First-principles data

- K$_2$Co(NO$_2$)$_2$Cl$_2$ [P$\bar{1}$]: r2SCAN+U theoretical least direct gap 2.30 eV
- Ta$_4$C$_3$SCl [R3m]: DFT-PBEsol volume 14 Å³ per atom
- Ca$_3$YMg$_4$ [P4/mmm]: DFT-r2SCAN field gradient Vzz (Y) 3.17 ×10²¹ V/m², field gradient's asymmetry (Y) 0.00
- Hf$_2$N$_2$Se [Immm]: DFT-r2SCAN electron effective mass 0.52 electron masses
- La$_2$YRh$_2$ [P4/mbm]: DFT-r2SCAN absorption of a small sphere in water (400 to 700 nm) 11 μm²/μm³, absorption of a small sphere in water (700 to 1350 nm) 4.2 μm²/μm³
- Ti5SiB2 [I4/mcm]: DFT-r2SCAN elastic constant (C11) 311 GPa, elastic constant (C12) 83.1 GPa, elastic constant (C13) 105 GPa, elastic constant (C33) 255 GPa, elastic constant (C44) 119 GPa, elastic constant (C66) 94.2 GPa
- HfTi$_4$Se$_8$ [R$\bar{3}$m]: DFT-r2SCAN volume 22 Å³ per atom
- BaAg$_2$SnS$_4$ [I222], single point on the r2SCAN geometry: r2SCAN0 theoretical least direct gap 2.83 eV
- La$_2$TiO$_5$ [Pnma], interstitial hydrogen (H$_{\mathrm{i}}$), growth conditions giving the lowest defect formation energy: r2SCAN with HSE06 band edges formation energy with Fermi level in mid gap 0.57 eV
- MgO [I4/m]: DFT (LDA) theoretical band gap 3.2 eV; vs measured: MgO (rock-salt, Fm-3m): band gap = 7.8 eV (approximate)
- Ba$_4$Zr$_3$Se$_{10}$ [I4/mmm]: DFT-HSE06 theoretical band gap 0.7 eV
- ordered Mg$_{0.5}$Cd$_{0.5}$Te [P3m1]: r2SCAN + SOC undoped carriers of each sign (900 K) 8.3e+14 per cm³
- B$_5$P$_2$AsBiSb [P1]: HLE17 (remark: doubtful) electron effective mass 0.33 electron masses
- KNbBr$_6$ [F$\bar{4}$3m]: r2SCAN+rVV10 energy above hull 28 meV/atom, cohesive energy 3.31 eV/atom, density 3.68 g/cm³
- CsBi(CO$_3$)$_2$ [C2/c]: DFT-r2SCAN electron effective mass 3.10 electron masses
- In$_4$BiAs$_3$ [P$\bar{4}$3m]: r2SCAN+rVV10 (remark: with spin-orbit coupling) energy above competing phases 41 meV/atom
- RbK2GeSe3 [C2/m]: r2SCAN+rVV10 electrons per atom (filled shells, Ge 4p) 2.4, electrons per atom (filled shells, Se 4p) 4.9, band centre from the valence band top (filled shells, Se 4p) -1.32 eV
- CaPdAuGa2, (100) film, about 8 Å thick (on the ordered crystal's own axes): vdW-DF3-opt1 work function 4.1 eV
- NaCl(100)/Bi$_2$SiO$_5$(110) interface, lattice match 3: r2SCAN+rVV10 with HSE06 band edges valence offset (film less substrate) -1.01 eV, conduction offset (film less substrate) 1.93 eV
- Zr$_2$IrNi$_3$Si$_4$ [P$\bar{4}$m2], biaxially strained by +1% in the (001) plane: DFT (LDA) density of states within about 0.2 eV of the Fermi level 0.392 states/eV per atom
- Zr3ZnIn2 [P4/mmm]: DFT-r2SCAN shear modulus 51.4 GPa, Young's modulus 132 GPa, Poisson ratio 0.29, density 7.60 g/cm³, hydrostatic bulk modulus 103 GPa, universal anisotropy index 0.59
- K$_3$ZnF$_6$ [P2$_1$/c]: DFT-r2SCAN plasma frequency 0.53 eV, rms Fermi velocity 0.51 ×10⁵ m/s, resistivity times mean free path 93.4 ×10⁻¹⁶ Ω m², lowest plasma frequency 0.46 eV, highest plasma frequency 0.58 eV, resistivity times mean free path along best axis 82.6 ×10⁻¹⁶ Ω m²
- Mg$_3$Pb$_4$Se$_7$ [C2/m], (110) face, 8.0 Å thick: vdW-DF2 surface ionization energy 5.1 eV
- Mg(10$\bar{1}$1) on top of CrO$_2$(110): r2SCAN+rVV10 work of separation 4.50 J/m², shortest distance across 1.97 Å, contact potential -2.19 eV